Calculated properties

Compound  Symmetry  Functional  Density [g/cm³]  Average nearest-neighbor distance ⟨d_NN⟩ [Å]  Unit cell dimension a [Å]  Unit-cell parameter c [Å]  ⟨d⟩ from the Ag site to its 4 NNs [Å]
Ag2TlPO4  I-42m  HSE06  6.995  1.925  5.720  7.475  2.371